DFT results

1. As1 Ge1 O8 Tl6 in No. 143: r²SCAN volume of the unit cell 331.5 Å³, number of formula units Z 1
2. Ca1 Co1 O1 Te1 in No. 186: r2SCAN+U volume of the conventional unit cell (Z = 2) 169.0 Å³
3. Cu1 Ga3 Sb2 Te2 in No. 115: HISS cell volume (8 atoms) 222.4 Å³
4. Ag1 F6 Li1 in No. 163: r2SCAN+rVV10 cell volume V 200.8 Å³, number of formula units Z 2
5. Cd1 S3 Sr2 in No. 62: r2SCAN+rVV10 unit cell volume (Z = 4) 601.4 Å³
6. FeSi2 in C2/m: r²SCAN unit cell volume 144.5 Å³, number of formula units Z 4
7. Ta2Nb in P-3m1: PBEsol cell volume V (3 atoms) 52.85 Å³
8. CdZn4Se3Te2 in Imm2: Stillinger-Weber (force field) conventional cell volume 519.1 Å³, number of formula units Z 2